La2Sc2BiSb (No. 107)
functional: r²SCAN+rVV10
net moment: 0.60 μB/atom

Cs2LuYSi2S8 (P1)
functional: r²SCAN
net moment: 0.00 μB/atom

Au(AsF6)F (No. 74)
functional: r²SCAN
net moment: 0.00 μB/atom

CaCo2ZnGe2 (No. 164)
functional: r²SCAN
net moment: 0.22 μB/atom

Hf2TiN (R-3m)
functional: r²SCAN
net moment: 0.00 μB/atom

Fe2Co3Ge (No. 164)
functional: PBEsol+SOC
net moment: 1.61 μB/atom

K4PaU3O12 (No. 229)
functional: r²SCAN+U
net moment: 0.00 μB/atom

La5Ir2Cu (No. 140)
functional: r²SCAN
net moment: 0.13 μB/atom

SnSiS3 (No. 12)
functional: rev-vdW-DF2
net moment: 0.00 μB/atom

Na2U2HfTe6 (No. 12)
functional: r²SCAN+rVV10
net moment: 0.55 μB/atom

CsCl-type PuSe
functional: vdW-DF2
net moment: 3.00 μB/atom

half-Heusler LiMgBi (F-43m)
functional: r²SCAN+rVV10
net moment: 0.00 μB/atom

Y2Fe2Sn2C (C2/m)
functional: r²SCAN
net moment: 0.00 μB/atom

BaCeAgTe2Se (No. 63)
functional: r²SCAN+rVV10
net moment: 0.00 μB/atom

litidionite (KNaCuSi4O10)
functional: r²SCAN
remark: the magnetic order is undecided
net moment: 0.06 μB/atom

Lu2Fe3Si4 (No. 63)
functional: r²SCAN
remark: the magnetic order is undecided
net moment: 0.00 μB/atom